Compound & Symmetry & Functional & Real part ε$_{1}$ of the complex permittivity for 633 nm light & Imaginary part of the dielectric constant at a wavelength of 633 nm \\
\hline
SnInMg$_{2}$ & #123 & DFT (r2SCAN) & -17 & 25 \\
TiAu6In2 & C2/m & DFT (r2SCAN) & -9.2 & 31 \\
Sc3Rh2In3 & P-62m & DFT (r2SCAN) & -4.0 & 14 \\
Mo$_{2}$Nb$_{6}$Ti & #12 & DFT (r2SCAN) & -4.1 & 24 \\